First-principles data

When orthorhombic NaIO₃ (Pnma) is calculated with r²SCAN, the I–O nearest-neighbor distance is 1.81 angstrom and the Na–O nearest-neighbor distance is 2.37 angstrom.
When tetragonal Ba₂IrPd₃Sb₄ (P-4m2) is calculated with r²SCAN, the Ir–Sb nearest-neighbor distance is 2.69 angstrom, the Pd–Sb nearest-neighbor distance is 2.69 angstrom and the Ba–Ir nearest-neighbor distance is 3.56 angstrom.
We ran r2SCAN+U on Sr3Co2O6 (C2/m) and found that its Co–O nearest-neighbor distance is 1.87 angstrom and its Sr–O nearest-neighbor distance is 2.47 angstrom.
We ran r²SCAN on monoclinic AlTa₆C₃S₆ (C2/m) and found that its Ta–C nearest-neighbor distance is 2.20 angstrom and its Al–S nearest-neighbor distance is 2.40 angstrom.
When K4B2O5 (C2/c) is calculated with r²SCAN, the B–O nearest-neighbor distance is 1.36 angstrom and the K–O nearest-neighbor distance is 2.63 angstrom.
When tetragonal Fe₃Al (I4/mmm) is calculated with r²SCAN, the Fe–Al nearest-neighbor distance is 2.52 angstrom and the NN Fe–Fe separation is 2.52 angstrom.
We ran r2SCAN+rVV10 on Tl2CuGeCl5 (Cmc21) and found that its Cu–Cl nearest-neighbor distance is 2.22 angstrom, its Ge–Cl nearest-neighbor distance is 2.37 angstrom and its Tl–Cl nearest-neighbor distance is 3.09 angstrom.
We ran r²SCAN on hexagonal Cs₂Mo₃O₉(SeO₃) (P6₃) and found that its Mo–O nearest-neighbor distance is 1.71 angstrom, its Se–O nearest-neighbor distance is 1.71 angstrom and its Cs–O nearest-neighbor distance is 3.05 angstrom.
We ran r²SCAN on tetragonal ScCuAs₂ (P4/nmm) and found that its Cu–As nearest-neighbor distance is 2.48 angstrom, its NN As–As separation is 2.66 angstrom and its Sc–As nearest-neighbor distance is 2.82 angstrom.
When monoclinic Nb₂OF₈ (P2/c) is calculated with r2SCAN+rVV10, the Nb–O nearest-neighbor distance is 1.77 angstrom and the Nb–F nearest-neighbor distance is 1.83 angstrom.